DFT results

WGa31Sb8As24 (space group Cm) by r2SCAN+rVV10 → unit cell volume 3075 Å³, number of formula units Z 2
ScZrF₇ (space group No. 44) by r2SCAN+rVV10 → conventional cell volume (Z = 4) 502.2 Å³
Tl₅BiO₄ (space group No. 12) by optB86b-vdW → unit cell volume (Z = 2) 423.6 Å³
CaTlI₃ (space group No. 11) by rVV10 → volume of the unit cell 413.2 Å³, number of atoms in the cell 10, volume per atom 41.32 Å³
LiSbO₂ (space group No. 129) by rev-vdW-DF2 → volume of the unit cell 105.1 Å³, number of atoms in the cell 8, volume per atom 13.13 Å³
LaCuAl4Ge2 (space group R-3m) by PET-OMat-S (machine-learned potential) → cell volume V (hexagonal axes, 24 atoms) 483.1 Å³
Ga₂NAs (space group No. 156) by HISS → unit cell volume 65.32 Å³, number of formula units Z 1
Ge2SnSe2Te (space group Imm2) by DFT (PBEsol) → conventional cell volume (12 atoms) 298.2 Å³
RuVO4 (space group Cmmm) by PET-OMAD-S (machine-learned potential) → unit cell volume 118.7 Å³, number of formula units Z 2, volume per atom 9.894 Å³
Pt₆AuZn₅ (space group No. 71) by r2SCAN meta-GGA → unit cell volume (24 atoms) 349.2 Å³
Ba₂HgMoO₆ (space group No. 225) by r2SCAN+rVV10 → unit cell volume 594.7 Å³, number of formula units Z 4, volume per atom 14.87 Å³
Ca₂AgSi (space group No. 225) by DFT (PBEsol) → unit cell volume (16 atoms) 367.0 Å³, volume per atom 22.93 Å³
RhCu₂Al₄ (space group No. 65) by r2SCAN+SOC → cell volume 199.4 Å³, number of atoms in the cell 14
CdHg2S3 (space group C222) by Stillinger-Weber (force field) → volume of the conventional unit cell 600.8 Å³, number of atoms in the cell 24
Ca₂MgPd₂ (space group No. 71) by r2SCAN meta-GGA → unit cell volume (10 atoms) 226.4 Å³
SnSi₇ (space group No. 146) by SCAN0 → unit cell volume (hexagonal axes) 463.5 Å³, number of formula units Z 3